Simulation summary

hybrid DFT (HSE06) gives Ag$_{2}$SbAsTe$_{4}$ (P2/m) a computed band gap with spin-orbit coupling of 0.00 eV. r2SCAN+U gives GaVO$_{2}$ (C2/m) a mean Bader basin volume (Ga) of 15.7 Å³, a mean Bader basin volume (V) of 7.5 Å³ and a mean Bader basin volume (O) of 11.4 Å³. r2SCAN+D3(BJ) predicts that MgSiAs$_{2}$ (Pna2$_{1}$) has a lowest optical phonon at the zone centre (negative if imaginary) of 64.56 cm⁻¹, a mean electronic relative permittivity of 8.555 and a long-wavelength refractive index (mean over directions) of 2.925. Boltzmann equation in r2SCAN+rVV10 predicts that ZnInAsTe (R3m) has a share of the lattice thermal conductivity that is tunnelling between modes at 300 K by the Boltzmann equation in r2SCAN of 1.00 %, a ratio of the best direction's lattice thermal conductivity to the worst's at 300 K by the Boltzmann equation in r2SCAN of 1.24, a lattice thermal conductivity in its worst direction at 300 K by the Boltzmann equation in r2SCAN of 10.56 W/(m K), a mean width of the phonons, as a share of their frequency, at 300 K by the Boltzmann equation in r2SCAN of 1.60 % and a mean lattice thermal conductivity in r2SCAN with dispersion forces at 300 K of 12.3 W/(m K). r2SCAN+U gives a (110) slab of ordered Sr$_{1.5}$Ca$_{0.5}$MnO$_{4}$ (P4mm) a surface energy of 1.12 J/m². hybrid DFT (HSE06) gives a scandium vacancy (V$_{Sc}$) in Sc$_{6}$WO$_{12}$ (R-3) a transition level above valence band (+3/+1) of 1.11 eV, a transition level below conduction band (+3/+1) of 3.55 eV, a transition level above valence band (+1/0) of 1.62 eV and a transition level below conduction band (+1/0) of 3.04 eV. DFT (r2SCAN) gives a-(In$_{2}$O$_{3}$)$_{0.333}$(Al$_{2}$O$_{3}$)$_{0.217}$(SnO$_{2}$)$_{0.326}$(ZnO)$_{0.124}$ (remark: a learned potential made the glass) a static dielectric constant of 13.016. DFT (PBEsol) predicts that Pd$_{2}$Co$_{3}$Pt$_{2}$Ni (I-4m2) has a density of states within about 0.2 eV of the Fermi level of 1.175 states/eV per atom, a spin polarisation near the Fermi level of -65.08 % and a largest spin moment on one atom of 1.912 μB. MACE-MPA-0 (machine-learned potential) gives Sn$_{3}$CdS$_{4}$ (Pm-3m) (under biaxial strain of -2.4% in the (001) plane, other dimensions fixed) an energy relative to the unstrained cell of 12.53 meV/atom and a mean in-plane stress, positive in tension of -3.690 GPa. DFT (PBEsol) predicts that PdPt$_{3}$Si$_{4}$ (P-1) (-1.5% uniaxial deformation along [100]) has a density of states within about 0.4 eV of the Fermi level of 0.247 states/eV per atom, an energy relative to the unstrained cell of 2.210 meV/atom and a uniaxial stress, positive in tension of -3.103 GPa. DFT (r2SCAN) gives La$_{3}$Cu$_{4}$Zn$_{2}$ (C2/m) an electrons per atom (filled shells, La 5d) of 2.5, a band centre from the Fermi level (filled shells, La 5d) of -2.13 eV, an electrons per atom (filled shells, La 4f) of 0.2, a band centre from the Fermi level (filled shells, La 4f) of -1.58 eV, an electrons per atom (filled shells, Cu 3d) of 9.7 and a band centre from the Fermi level (filled shells, Cu 3d) of -3.19 eV. r2SCAN+rVV10 predicts that Na$_{2}$NdYSe$_{4}$ (P2/m) (remark: 4f levels left out) has an energy above hull of 4 meV/atom and a density of 4.75 g/cm³. hybrid DFT (HSE06) gives HP3-SiS$_{2}$ (under +3.38% shear between [110] and [001]) a computed smallest direct gap of 4.326 eV. hybrid DFT (HSE06) predicts that a defect pair of a substitutional nitrogen impurity at the oxygen site and an oxygen vacancy (N$_{O}$–V$_{O}$) in rock-salt MgO has a metastable transition level above valence band (+4/+3) of 0.09 eV, a metastable transition level below conduction band (+4/+3) of 6.46 eV, a metastable transition level above valence band (+3/+2) of 0.11 eV and a metastable transition level below conduction band (+3/+2) of 6.43 eV. hybrid DFT (HSE06) predicts that ordered In$_{0.4}$Al$_{0.6}$As$_{0.2}$Sb$_{0.8}$ (R3m) has a computed band gap of 0.53 eV. DFT (r2SCAN) gives TiIrSn (Pnma) a states at the Fermi level of 0.55 per eV per atom. r2SCAN+rVV10 gives AgZn$_{2}$InTe$_{4}$ (I-42m) a lowest optical vibration at Γ of 40 cm⁻¹ and a highest vibration at Γ, with the longitudinal shift of 193 cm⁻¹. DFT (r2SCAN) predicts that Sr$_{2}$Ir$_{3}$O$_{8}$ (C2/m) has a shear modulus of 40.8 GPa, a Young's modulus of 111 GPa, a Poisson ratio of 0.36, a density of 8.02 g/cm³, a hydrostatic bulk modulus of 124 GPa and a universal anisotropy index of 1.3. r2SCAN + spin-orbit coupling gives HfFeAs (P4/nmm) an orbital moments (spins along c, Fe) of 0.064 μB, an orbital moments (spins along c, As) of -0.004 μB and an orbital moments (spins along a, Fe) of 0.092 μB. r2SCAN with HSE06 band edges predicts that a substitutional cobalt impurity at the tantalum site (Co$_{Ta}$) in Ba$_{2}$InTaO$_{6}$ (Fm-3m) (at the chemical potential limit most favorable to the defect) has a formation energy with Fermi level at valence band top (charge 0) of 1.41 eV, a formation energy with Fermi level at valence band top (charge -1) of 3.02 eV and a formation energy with Fermi level at valence band top (charge -2) of 5.40 eV. r2SCAN+rVV10 predicts that La4Se3S (Cmmm) has an interband ε2 (3 eV) of 2.2 and an interband ε2 (5 eV) of 6.8. DFT (r2SCAN) predicts that Y$_{2}$NiAu (Amm2) has a nearest neighbours (Ni–Au) of 2.76 Å, a nearest neighbours (Y–Ni) of 2.91 Å and a nearest neighbours (Y–Au) of 2.94 Å. r2SCAN+U gives a (10-1) slab of CoB$_{2}$S$_{4}$O$_{16}$ (P2$_{1}$/c) (O (out of 3 O) termination above O, S, half a plane of O, O, S, BO, 2 O (out of 3 O) and Co) a surface energy of 0.46 J/m². r2SCAN + spin-orbit coupling gives CsPdCl3 (Ibam) (remark: The undoped crystal's own electrons and holes change the coefficient by 10 μV/K or more up to 10¹⁸ per cm³ at 900 K, and the second set's often at heavier doping and lower temperature too. Those values hang on the gap, and on giving electrons and holes the same relaxation time. r2SCAN usually makes a gap too narrow. HSE06 gives these bands a gap of 3.05 eV; The holes are so heavy that they may hop rather than move in bands, which the calculation assumes) a undoped conductivity over relaxation time (a, 900 K) of 0.00038 ×10¹⁸ per Ω m s. DFT (r2SCAN) predicts that YNiGa3Ge (I4mm) has a permittivity at 633 nm (ε1) of 1.5 and a permittivity at 633 nm (ε2) of 32. hybrid DFT (HSE06) gives ordered Mg$_{0.25}$Zn$_{0.75}$Se (I-42m) a computed band gap of 2.62 eV. r2SCAN+U gives MnSe$_{2}$O$_{5}$ (C2/c) a log moment slope with log volume of 0.02 and a hydrostatic bulk modulus of 37.7 GPa. hybrid DFT (HSE06) predicts that Pr$_{2}$MgPtO$_{6}$ (P2$_{1}$/c) (remark: 4f levels left out) has a computed least direct gap of 3.89 eV, a computed band gap with spin-orbit coupling of 3.79 eV and a computed least direct gap with spin-orbit coupling of 3.79 eV. hybrid DFT (HSE06) gives LiAgCuBr$_{4}$ (Imma) a computed band gap of 1.22 eV. r2SCAN+rVV10 shifted to the HSE06 gap gives C$_{14}$H$_{8}$Cl$_{5}$O$_{3}$PS (P-1) an onset of direct absorption at 1 per μm of 4.57 eV, a computed onset above band gap of 0.03 eV, an onset of direct absorption at 10 per μm of 4.79 eV, a direct absorption at 589 nm of 0.00 per μm and an efficiency of an ideal solar cell 0.5 μm thick by direct absorption of 0.0 %. r2SCAN shifted to the HSE06 gap gives Sr$_{2}$As$_{2}$S$_{5}$ (Pca2$_{1}$) a refractive index at 589 nm (along a) of 3.19, a refractive index at 589 nm (along b) of 2.94 and a refractive index at 589 nm (along c) of 2.87. DFT (r2SCAN) gives Bi4B6O15 (C2/c) a volume of 10.3 Å³ per atom.